Simulation summary

crystal & space group & functional & result \\
\hline
C4H8Li2O8 & P-1 & r²SCAN+rVV10 & root mean square displacement (RMSD) of C along the crystallographic a axis at 298 K 0.111 angstrom; RMS atomic displacement (C, b axis, 298 K) 0.115 angstrom; C c-axis RMS displacement at 298 K 0.108 angstrom; root mean square displacement (RMSD) of O along the crystallographic a axis at 298 K 0.127 angstrom; RMS atomic displacement (O, b axis, 298 K) 0.144 angstrom; O c-axis RMS displacement at 298 K 0.131 angstrom \\
Lu₃(SeO₃)₄F & P6₃ & r2SCAN & Lu c-axis RMS displacement at 298 K 0.074 angstrom; 298 K rms displacement ⟨u_⊥c²⟩^(1/2) of lutetium atoms 0.092 angstrom; Se c-axis RMS displacement at 298 K 0.089 angstrom; 298 K rms displacement ⟨u_⊥c²⟩^(1/2) of selenium atoms 0.089 angstrom; O c-axis RMS displacement at 298 K 0.104 angstrom; 298 K rms displacement ⟨u_⊥c²⟩^(1/2) of oxygen atoms 0.118 angstrom \\
Na2Mn3Cl8 & R-3m & r²SCAN+U & Na c-axis RMS displacement at 298 K 0.152 angstrom; 298 K rms displacement ⟨u_⊥c²⟩^(1/2) of sodium atoms 0.168 angstrom; Mn c-axis RMS displacement at 298 K 0.142 angstrom; 298 K rms displacement ⟨u_⊥c²⟩^(1/2) of manganese atoms 0.129 angstrom; Cl c-axis RMS displacement at 298 K 0.138 angstrom; 298 K rms displacement ⟨u_⊥c²⟩^(1/2) of chlorine atoms 0.136 angstrom \\
Sr₃MgPdO₆ & R3̄c & r2SCAN & Sr c-axis RMS displacement at 298 K 0.075 angstrom; 298 K rms displacement ⟨u_⊥c²⟩^(1/2) of strontium atoms 0.072 angstrom; Mg c-axis RMS displacement at 298 K 0.069 angstrom; 298 K rms displacement ⟨u_⊥c²⟩^(1/2) of magnesium atoms 0.079 angstrom; Pd c-axis RMS displacement at 298 K 0.052 angstrom; 298 K rms displacement ⟨u_⊥c²⟩^(1/2) of palladium atoms 0.055 angstrom \\
stannite-type CFTSe & - & r2SCAN & Se c-axis RMS displacement at 298 K 0.101 angstrom; 298 K rms displacement ⟨u_⊥c²⟩^(1/2) of selenium atoms 0.106 angstrom \\
In2SnTe & I-42d & r²SCAN+rVV10 & In c-axis RMS displacement at 298 K 0.147 angstrom; 298 K rms displacement ⟨u_⊥c²⟩^(1/2) of indium atoms 0.146 angstrom; Sn c-axis RMS displacement at 298 K 0.139 angstrom; 298 K rms displacement ⟨u_⊥c²⟩^(1/2) of tin atoms 0.139 angstrom; Te c-axis RMS displacement at 298 K 0.127 angstrom; 298 K rms displacement ⟨u_⊥c²⟩^(1/2) of tellurium atoms 0.129 angstrom \\
potassium hexafluorohafnate & C2/c & r2SCAN & root mean square displacement (RMSD) of F along the crystallographic a axis at 298 K 0.125 angstrom; RMS atomic displacement (F, b axis, 298 K) 0.119 angstrom; F c-axis RMS displacement at 298 K 0.132 angstrom \\
Mg₃B₇O₁₃F boracite & - & r2SCAN & F c-axis RMS displacement at 298 K 0.101 angstrom; 298 K rms displacement ⟨u_⊥c²⟩^(1/2) of fluorine atoms 0.085 angstrom \\
Ba₂GdInSe₅ & Cmc2₁ & r²SCAN+rVV10 & root mean square displacement (RMSD) of In along the crystallographic a axis at 298 K 0.104 angstrom; RMS atomic displacement (In, b axis, 298 K) 0.129 angstrom; In c-axis RMS displacement at 298 K 0.116 angstrom; root mean square displacement (RMSD) of Se along the crystallographic a axis at 298 K 0.101 angstrom; RMS atomic displacement (Se, b axis, 298 K) 0.109 angstrom; Se c-axis RMS displacement at 298 K 0.109 angstrom \\
KNaZnO₂ & C2/c & r2SCAN & root mean square displacement (RMSD) of K along the crystallographic a axis at 298 K 0.179 angstrom; RMS atomic displacement (K, b axis, 298 K) 0.171 angstrom; K c-axis RMS displacement at 298 K 0.149 angstrom; root mean square displacement (RMSD) of Na along the crystallographic a axis at 298 K 0.105 angstrom; RMS atomic displacement (Na, b axis, 298 K) 0.113 angstrom; Na c-axis RMS displacement at 298 K 0.131 angstrom \\
ErCrO3 & Pnma & r²SCAN+U & root mean square displacement (RMSD) of Er along the crystallographic a axis at 298 K 0.057 angstrom; RMS atomic displacement (Er, b axis, 298 K) 0.065 angstrom; Er c-axis RMS displacement at 298 K 0.063 angstrom; root mean square displacement (RMSD) of Cr along the crystallographic a axis at 298 K 0.052 angstrom; RMS atomic displacement (Cr, b axis, 298 K) 0.052 angstrom; Cr c-axis RMS displacement at 298 K 0.053 angstrom \\
AgCuPtO4 & C2/m & r2SCAN & root mean square displacement (RMSD) of Pt along the crystallographic a axis at 298 K 0.068 angstrom; RMS atomic displacement (Pt, b axis, 298 K) 0.056 angstrom; Pt c-axis RMS displacement at 298 K 0.070 angstrom; root mean square displacement (RMSD) of O along the crystallographic a axis at 298 K 0.088 angstrom; RMS atomic displacement (O, b axis, 298 K) 0.078 angstrom; O c-axis RMS displacement at 298 K 0.085 angstrom \\
monoclinic hafnium oxide & P2₁/c & r2SCAN & root mean square displacement (RMSD) of Hf along the crystallographic a axis at 298 K 0.052 angstrom; RMS atomic displacement (Hf, b axis, 298 K) 0.050 angstrom; Hf c-axis RMS displacement at 298 K 0.052 angstrom; root mean square displacement (RMSD) of O along the crystallographic a axis at 298 K 0.068 angstrom; RMS atomic displacement (O, b axis, 298 K) 0.071 angstrom; O c-axis RMS displacement at 298 K 0.071 angstrom \\
Ca₂VO₄Cl & Pbcm & r2SCAN & root mean square displacement (RMSD) of Ca along the crystallographic a axis at 298 K 0.096 angstrom; RMS atomic displacement (Ca, b axis, 298 K) 0.084 angstrom; Ca c-axis RMS displacement at 298 K 0.101 angstrom; root mean square displacement (RMSD) of V along the crystallographic a axis at 298 K 0.072 angstrom; RMS atomic displacement (V, b axis, 298 K) 0.071 angstrom; V c-axis RMS displacement at 298 K 0.074 angstrom \\
BiSnSbO₆ & P3̄1c & r2SCAN & O c-axis RMS displacement at 298 K 0.089 angstrom; 298 K rms displacement ⟨u_⊥c²⟩^(1/2) of oxygen atoms 0.081 angstrom \\
Ca₃MoO₆ & R3̄ & r2SCAN & Ca c-axis RMS displacement at 298 K 0.083 angstrom; 298 K rms displacement ⟨u_⊥c²⟩^(1/2) of calcium atoms 0.076 angstrom; Mo c-axis RMS displacement at 298 K 0.067 angstrom; 298 K rms displacement ⟨u_⊥c²⟩^(1/2) of molybdenum atoms 0.064 angstrom; O c-axis RMS displacement at 298 K 0.088 angstrom; 298 K rms displacement ⟨u_⊥c²⟩^(1/2) of oxygen atoms 0.082 angstrom \\
BiGa₂RuO₈ & Cmmm & r2SCAN & root mean square displacement (RMSD) of Ru along the crystallographic a axis at 298 K 0.054 angstrom; RMS atomic displacement (Ru, b axis, 298 K) 0.052 angstrom; Ru c-axis RMS displacement at 298 K 0.045 angstrom; root mean square displacement (RMSD) of O along the crystallographic a axis at 298 K 0.078 angstrom; RMS atomic displacement (O, b axis, 298 K) 0.080 angstrom; O c-axis RMS displacement at 298 K 0.066 angstrom \\
ScAlSe₃ & Pnma & r²SCAN+rVV10 & root mean square displacement (RMSD) of Sc along the crystallographic a axis at 298 K 0.115 angstrom; RMS atomic displacement (Sc, b axis, 298 K) 0.093 angstrom; Sc c-axis RMS displacement at 298 K 0.108 angstrom; root mean square displacement (RMSD) of Al along the crystallographic a axis at 298 K 0.118 angstrom; RMS atomic displacement (Al, b axis, 298 K) 0.099 angstrom; Al c-axis RMS displacement at 298 K 0.112 angstrom \\
Cs₂CaEuBi₂ & P4̄m2 & r²SCAN+rVV10 & Cs c-axis RMS displacement at 298 K 0.164 angstrom; 298 K rms displacement ⟨u_⊥c²⟩^(1/2) of cesium atoms 0.201 angstrom; Ca c-axis RMS displacement at 298 K 0.152 angstrom; 298 K rms displacement ⟨u_⊥c²⟩^(1/2) of calcium atoms 0.128 angstrom; Eu c-axis RMS displacement at 298 K 0.153 angstrom; 298 K rms displacement ⟨u_⊥c²⟩^(1/2) of europium atoms 0.126 angstrom \\
La₂NTeF & I4̄m2 & r2SCAN & La c-axis RMS displacement at 298 K 0.084 angstrom; 298 K rms displacement ⟨u_⊥c²⟩^(1/2) of lanthanum atoms 0.087 angstrom; N c-axis RMS displacement at 298 K 0.096 angstrom; 298 K rms displacement ⟨u_⊥c²⟩^(1/2) of nitrogen atoms 0.084 angstrom; Te c-axis RMS displacement at 298 K 0.104 angstrom; 298 K rms displacement ⟨u_⊥c²⟩^(1/2) of tellurium atoms 0.102 angstrom \\
LaPdIn₂ & Cmcm & r2SCAN & root mean square displacement (RMSD) of In along the crystallographic a axis at 298 K 0.104 angstrom; RMS atomic displacement (In, b axis, 298 K) 0.107 angstrom; In c-axis RMS displacement at 298 K 0.092 angstrom \\
Ba₂Hf₃S₈ & C2/m & r²SCAN+rVV10 & root mean square displacement (RMSD) of Ba along the crystallographic a axis at 298 K 0.106 angstrom; RMS atomic displacement (Ba, b axis, 298 K) 0.122 angstrom; Ba c-axis RMS displacement at 298 K 0.118 angstrom; root mean square displacement (RMSD) of Hf along the crystallographic a axis at 298 K 0.107 angstrom; RMS atomic displacement (Hf, b axis, 298 K) 0.100 angstrom; Hf c-axis RMS displacement at 298 K 0.098 angstrom \\
Pt₅Se₄ & P2₁/c & r2SCAN & root mean square displacement (RMSD) of Pt along the crystallographic a axis at 298 K 0.065 angstrom; RMS atomic displacement (Pt, b axis, 298 K) 0.068 angstrom; Pt c-axis RMS displacement at 298 K 0.068 angstrom; root mean square displacement (RMSD) of Se along the crystallographic a axis at 298 K 0.071 angstrom; RMS atomic displacement (Se, b axis, 298 K) 0.073 angstrom; Se c-axis RMS displacement at 298 K 0.069 angstrom \\
monoclinic gadolinium molybdate & - & r2SCAN & root mean square displacement (RMSD) of Gd along the crystallographic a axis at 298 K 0.078 angstrom; RMS atomic displacement (Gd, b axis, 298 K) 0.076 angstrom; Gd c-axis RMS displacement at 298 K 0.080 angstrom; root mean square displacement (RMSD) of Mo along the crystallographic a axis at 298 K 0.076 angstrom; RMS atomic displacement (Mo, b axis, 298 K) 0.088 angstrom; Mo c-axis RMS displacement at 298 K 0.095 angstrom \\
botallackite (copper oxychloride) & - & r²SCAN+rVV10 & root mean square displacement (RMSD) of Cu along the crystallographic a axis at 298 K 0.122 angstrom; RMS atomic displacement (Cu, b axis, 298 K) 0.082 angstrom; Cu c-axis RMS displacement at 298 K 0.091 angstrom; root mean square displacement (RMSD) of O along the crystallographic a axis at 298 K 0.111 angstrom; RMS atomic displacement (O, b axis, 298 K) 0.091 angstrom; O c-axis RMS displacement at 298 K 0.100 angstrom \\